Simulation summary

At the DFT-r2SCAN level, SrZn<sub>2</sub>GeSi [I4mm] (remark: metallic, and in good metals electrons carry most of the heat) shows a ratio of bulk to shear moduli (K/G) of 1.67, a longitudinal wave velocity of 4.73 km/s, a shear wave velocity of 2.73 km/s, an average sound velocity of 3.03 km/s, a Debye temperature of 335 K and a minimum lattice thermal conductivity of 0.78 W m-1 K-1.
According to DFT-r2SCAN, MnFe<sub>6</sub>Al<sub>3</sub> [P2<sub>1</sub>/m] (remark: metallic, and in good metals electrons carry most of the heat) has a ratio of bulk to shear moduli (K/G) of 1.97, a longitudinal wave velocity of 5.94 km/s, a shear wave velocity of 3.27 km/s, an average sound velocity of 3.65 km/s, a Debye temperature of 467 K and a minimum lattice thermal conductivity of 1.3 W m-1 K-1.
According to r2SCAN+rVV10, alpha-mercury(II) iodide [P4<sub>2</sub>/nmc] has a ratio of bulk to shear moduli (K/G) of 2.81, a longitudinal wave velocity of 1.89 km/s, a shear wave velocity of 0.93 km/s, an average sound velocity of 1.04 km/s, a Debye temperature of 91 K and a minimum lattice thermal conductivity of 0.18 W m-1 K-1. In experiments on it, the longitudinal speed of sound is 1.896 km/s (tetragonal, 293 K, Hill average of single-crystal elastic constants, ultrasonic pulse), the transverse speed of sound is 0.959 km/s (tetragonal, 293 K, Hill average from single-crystal constants, ultrasonic pulse) and the Debye temperature is 94 K (tetragonal, 293 K, from elastic constants, Hill average from single-crystal constants, ultrasonic pulse).
At the r2SCAN+rVV10 level, PaOICl [R3m] shows a ratio of bulk to shear moduli (K/G) of 2.13, a longitudinal wave velocity of 3.29 km/s, a shear wave velocity of 1.77 km/s, an average sound velocity of 1.97 km/s, a Debye temperature of 203 K and a minimum lattice thermal conductivity of 0.45 W m-1 K-1.
According to DFT-r2SCAN, PdPtAl<sub>3</sub> [P3m1] (remark: metallic, and in good metals electrons carry most of the heat) has a ratio of bulk to shear moduli (K/G) of 1.93, a longitudinal wave velocity of 5.72 km/s, a shear wave velocity of 3.17 km/s, an average sound velocity of 3.53 km/s, a Debye temperature of 418 K and a minimum lattice thermal conductivity of 1.1 W m-1 K-1.
At the DFT-r2SCAN level, Ni2InSe3 [P-3m1] (remark: metallic, and in good metals electrons carry most of the heat) shows a ratio of bulk to shear moduli (K/G) of 1.98, a longitudinal wave velocity of 3.93 km/s, a shear wave velocity of 2.16 km/s, an average sound velocity of 2.41 km/s, a Debye temperature of 269 K and a minimum lattice thermal conductivity of 0.64 W m-1 K-1.
At the DFT-r2SCAN level, Sc<sub>3</sub>Mg<sub>2</sub>Ni<sub>2</sub> [Cmmm] (remark: metallic, and in good metals electrons carry most of the heat) shows a ratio of bulk to shear moduli (K/G) of 2.16, a longitudinal wave velocity of 5.34 km/s, a shear wave velocity of 2.86 km/s, an average sound velocity of 3.19 km/s, a Debye temperature of 353 K and a minimum lattice thermal conductivity of 0.85 W m-1 K-1.
According to r2SCAN+rVV10, AsOF [P2<sub>1</sub>] has a ratio of bulk to shear moduli (K/G) of 1.29, a longitudinal wave velocity of 2.65 km/s, a shear wave velocity of 1.64 km/s, an average sound velocity of 1.80 km/s, a Debye temperature of 213 K and a minimum lattice thermal conductivity of 0.52 W m-1 K-1.
At the DFT-r2SCAN level, BaSrAg2 [Fm-3m] (remark: metallic, and in good metals electrons carry most of the heat) shows a ratio of bulk to shear moduli (K/G) of 2.12, a longitudinal wave velocity of 2.83 km/s, a shear wave velocity of 1.52 km/s, an average sound velocity of 1.70 km/s, a Debye temperature of 160 K and a minimum lattice thermal conductivity of 0.32 W m-1 K-1.
According to DFT-r2SCAN, Hg<sub>3</sub>O<sub>2</sub>Cl<sub>2</sub> [P2<sub>1</sub>/c] has a ratio of bulk to shear moduli (K/G) of 4.23, a longitudinal wave velocity of 3.07 km/s, a shear wave velocity of 1.30 km/s, an average sound velocity of 1.47 km/s, a Debye temperature of 162 K and a minimum lattice thermal conductivity of 0.43 W m-1 K-1.
According to r2SCAN+rVV10, TbAl3Cl12 [P3112] has a ratio of bulk to shear moduli (K/G) of 2.79, a longitudinal wave velocity of 2.31 km/s, a shear wave velocity of 1.14 km/s, an average sound velocity of 1.28 km/s, a Debye temperature of 123 K and a minimum lattice thermal conductivity of 0.27 W m-1 K-1.
According to DFT-r2SCAN, BaCo<sub>2</sub>GeAs [I4mm] (remark: metallic, and in good metals electrons carry most of the heat) has a ratio of bulk to shear moduli (K/G) of 1.72, a longitudinal wave velocity of 4.13 km/s, a shear wave velocity of 2.36 km/s, an average sound velocity of 2.62 km/s, a Debye temperature of 288 K and a minimum lattice thermal conductivity of 0.67 W m-1 K-1.